formula & space group & method & volume-specific absorption cross-section σ$_{abs}$/V of a small sphere in H₂O (400–700 nm) [μm²/μm³] & volume-specific absorption cross-section σ$_{abs}$/V of a small sphere in H₂O (700–1350 nm) [μm²/μm³] \\
\hline
Au4ZnBi & P4/mmm & DFT (r2SCAN) & 17 & 2.0 \\
LaRhGa$_{4}$ & Cmcm, #63 & DFT (r2SCAN) & 16 & 3.9 \\
Sr$_{3}$Ag$_{2}$Au$_{9}$ & Immm, #71 & DFT (r2SCAN) & 29 & 4.8 \\
MoAs$_{2}$ & C2/m, #12 & DFT (r2SCAN) & 6.7 & 3.9 \\
Cr$_{4}$ZnGaC$_{2}$ & P$\bar{6}$m2, #187 & DFT (r2SCAN) & 15 & 4.1 \\
NpFe4Al8 & I4/mmm & DFT (r2SCAN) & 13 & 4.1 \\
Ti$_{5}$ZnIn$_{4}$ & P4/mmm, #123 & DFT (r2SCAN) & 17 & 5.9 \\
Ta$_{3}$NbGe$_{2}$C$_{2}$ & P3m1, #156 & DFT (r2SCAN) & 12 & 4.4 \\